Simulation summary

compound & space group & system & method & remark & surface energy [J/m2] \\
\hline
Rb$_3$SiTe$_3$ (010) surface & C2/m, No. 12 & - & DFT (r2SCAN) & - & 0.22 \\
RuTiO$_4$ (010) surface & Cmmm, No. 65 & - & DFT (r2SCAN) & - & 0.88 \\
Sc$_3$Ho$_2$Se$_6$ (131) surface & C2/m, No. 12 & - & r²SCAN+rVV10 & - & 0.69 \\
RuIn32As7P24 & P1 & (10-1) surface & r²SCAN+rVV10 & - & 0.78 \\
β-ZrSi & Cmcm & (111) surface & DFT (PBEsol) & - & 1.79 \\
SnGeNb$_2$P$_6$O$_{24}$ (2$\bar{1}$$\bar{1}$3) surface & R3, No. 146 & - & DFT (r2SCAN) & may be polar & 1.25 \\
Sr2Pt2Sn & C2/c & (100) surface, 9.8 Å film & DFT (r2SCAN) & - & 0.80 \\
GaNi$_{16}$La$_2$ (21$\bar{3}$1) surface & R3m, No. 160 & - & DFT (r2SCAN) & - & 1.92 \\
GaKTe$_2$ (110) surface & I$\bar{4}$2d, No. 122 & - & r²SCAN+rVV10 & - & 0.32 \\
AlCs$_3$As$_2$ (001) surface & P2$_1$/c, No. 14 & top layer Cs, then Cs and As & r²SCAN+rVV10 & - & 0.32 \\
Tl$_3$Sm$_5$ (100) surface & I4/mcm, No. 140 & top layer Sm, then Tl & DFT (r2SCAN) & - & 1.14 \\
CaLi$_2$B$_3$ (010) surface & Cmcm, No. 63 & - & r²SCAN+rVV10 & - & 0.91 \\
TiSb$_2$ (210) surface & Pnma, No. 62 & - & r²SCAN+rVV10 & - & 0.81 \\
TaNbGeSi3 & P4mm & (101) surface & DFT (PBEsol) & - & 2.20 \\
AlTc$_7$Nb$_6$ (07$\bar{7}$2) surface & R$\bar{3}$, No. 148 & - & DFT (r2SCAN) & - & 2.99 \\
In$_2$La$_4$O (001) surface & I4/mmm, No. 139 & - & DFT (r2SCAN) & - & 0.58 \\
Cr$_4$CaC$_4$ (310) surface & I4/m, No. 87 & - & DFT (r2SCAN) & - & 1.94 \\
YbTlS$_2$ (0001) surface & R$\bar{3}$m, No. 166 & top layer a half layer of Tl, then S & DFT (r2SCAN) & - & 0.20 \\
SnGe$_2$O$_6$ (11$\bar{2}$1) surface & P321, No. 150 & - & DFT (r2SCAN) & - & 1.45 \\
Hf3P & Cmcm & (041) surface & DFT (r2SCAN) & - & 2.14 \\
CoFeZr (013) surface & Imma, No. 74 & - & DFT (r2SCAN) & - & 2.28 \\
Ni12Pd4B & Im-3m & (211) surface & DFT (r2SCAN) & - & 2.07 \\
Cs$_3$O (21$\bar{3}$2) surface & P6$_3$/mcm, No. 193 & - & r²SCAN+rVV10 & - & 0.13 \\
SnS2 & Fd-3m & (331) surface & DFT (r2SCAN) & perhaps lowered by a distortion & 0.47 \\
Ga$_2$In$_3$P$_5$ (100) surface & I$\bar{4}$m2, No. 119 & thickness t = 8.0 Å & DFT (r2SCAN) & - & 0.75 \\
AlAg$_3$ (3$\bar{1}$$\bar{2}$1) surface & R3, No. 146 & - & DFT (r2SCAN) & - & 1.19 \\
Pd$_4$RuSc$_5$ (110) surface & P4/mmm, No. 123 & thickness t = 9.1 Å & DFT (r2SCAN) & - & 1.46 \\
ZnLaPO (102) surface & P4/nmm, No. 129 & - & DFT (r2SCAN) & - & 0.71 \\
RuSnTe (100) surface & P2$_1$/c, No. 14 & top layer Te, then Ru & DFT (r2SCAN) & - & 1.02 \\
Mn2Ni5Ge & Pbam & (041) surface & DFT (r2SCAN) & - & 1.84 \\
Ba4ErO12Ru3 & Cm, #8 & (31-1) surface plane, terminated by a half-occupied layer of O, with Ba4ErRu3O4 beneath & DFT (r2SCAN) & - & 1.31 \\
Hf$_5$Ge$_3$ (10$\bar{1}$0) surface & P6$_3$/mcm, No. 193 & - & DFT (PBEsol) & - & 2.02 \\